First-principles data

cubic CaLaAuSn (space group F-43m) by HSE06 -> computed band gap 0.0 eV
F-43m TmNiSb(110) on Fm-3m Rb2O(100) by r2SCAN+rVV10 with HSE06 band edges (remark: 4f levels left out) -> valence offset (film less substrate) 0.579 eV, conduction offset (film less substrate) -1.78 eV
triclinic LiIn(IO3)4 (space group P-1), valence-band holes by HSE06+SOC -> Seebeck coefficient at 900 K (doping 1e+18 per cm³) 794 μV/K, Seebeck coefficient at 900 K (doping 1e+19 per cm³) 595 μV/K, Seebeck coefficient at 900 K (doping 1e+20 per cm³) 398 μV/K, Seebeck coefficient at 900 K (doping 1e+21 per cm³) 205 μV/K
orthorhombic NaPuO3 (space group Pnma) by r2SCAN -> formation energy -2.7 eV per atom
ZnO, defect pair of lithium substituting for zinc and an interstitial hydrogen atom by HSE06 (remark: Li_Zn probably holds its hole too weakly here) -> binding energy (positive if they attract) (Li_Zn(-1) + H_i(+1) → Li_Zn–H_i(0)) 1.15 eV
tetragonal Ta2Se (space group P4/nmm), neutral selenium monovacancy, in the selenium-rich limit by r2SCAN+rVV10 -> formation energy 2.7 eV
wurtzite-derived Zn2PN3(100) covered by orthorhombic NiGe(001) by r2SCAN+rVV10 (remark: this method failed a lab check: work of separation) -> work of separation 1.83 J/m²
LaNiAg (space group Cmcm) by r2SCAN -> width of hyperbolic range 0.00 eV, mean interband ε2 from 800 to 2500 nm 32